Calculated properties

| compound | symmetry | method | remark | result |
|---|---|---|---|---|
| tetragonal RuPd₄Pt₁₅ | P4/mmm | r2SCAN meta-GGA | - | ⟨q_Bader⟩(Ru) 0.61 e; ⟨q_Bader⟩(Pd) 0.18 e; ⟨q_Bader⟩(Pt) -0.09 e |
| tetragonal CsK₃H₄ | I4/mmm | r2SCAN+rVV10 | - | me* in the ab plane 0.54 mₑ; electron m* (∥ c) 0.52 mₑ |
| orthorhombic Na₄Ag₂MnCl₈ | Pmmm | r2SCAN+rVV10 | the magnetic order is undecided | maximum local moment m_max 4.46 μ_B; volume magnetization μ0M 0.17 T; lowest energy among non-FM spin configurations, referenced to FM 0.0 meV per magnetic atom |
| CoMnSe2 | P-4m2 | r2SCAN+rVV10 | - | average self-force constant of Co 90 N/m; average self-force constant of Mn 130 N/m; average self-force constant of Se 110 N/m |